## C(111) (Fd-3m) covered by NiTe₂(0001) (P-3m1)
r2SCAN+rVV10 results
closest atomic contact across the interface: 2.26 Å

## Mg₄Ta₂O₉(0001) (P-3c1) covered by YMg(111) (Pm-3m)
r2SCAN+rVV10 results
closest atomic contact across the interface: 2.43 Å
dipole potential step across the interface: 1.40 eV

## SrCeN₂(10-14) (R-3m) covered by ZrSiS(001) (P4/nmm)
r2SCAN+rVV10 results
closest atomic contact across the interface: 2.92 Å
dipole potential step across the interface: 1.70 eV

## Pm-3m ScAl3(111) on Fm-3m BaTe(100)
r2SCAN+rVV10 results
closest atomic contact across the interface: 2.81 Å
dipole potential step across the interface: 1.25 eV

## SrZn₂P₂(0001) (P-3m1) covered by NbB₂(0001) (P6/mmm)
r2SCAN+rVV10 results
closest atomic contact across the interface: 2.57 Å
dipole potential step across the interface: 0.52 eV

## P21/c MoO2(010) on Fm-3m NaBr(100)
r2SCAN+rVV10 results
closest atomic contact across the interface: 2.37 Å
dipole potential step across the interface: 0.976 eV

## CaSnF₆(01-12) (R-3) covered by YGe₃(021) (Cmcm)
r2SCAN+rVV10 results
closest atomic contact across the interface: 2.28 Å
dipole potential step across the interface: -0.34 eV

## P4/mmm Sr2Nb5O9(001) on F-43m ZnS(110)
r2SCAN+rVV10 results
closest atomic contact across the interface: 1.96 Å
dipole potential step across the interface: -1.79 eV

## Bi₂Se₃(0001) (R-3m) covered by ZrTe₂(0001) (P-3m1)
r2SCAN+rVV10 results
closest atomic contact across the interface: 3.79 Å
dipole potential step across the interface: -0.10 eV

## GeO₂(100) (P4₂/mnm) covered by Cu₂O(110) (Pn-3m)
r2SCAN+rVV10 results
closest atomic contact across the interface: 1.87 Å
dipole potential step across the interface: -1.21 eV

## GaN(100) (F-43m) covered by RuAl(100) (Pm-3m)
r2SCAN+rVV10 results
closest atomic contact across the interface: 1.93 Å
dipole potential step across the interface: -2.83 eV

## PtO₂(010) (Pnnm) covered by TiAl₃(112) (I4/mmm)
r2SCAN+rVV10 results
closest atomic contact across the interface: 1.80 Å
dipole potential step across the interface: -3.08 eV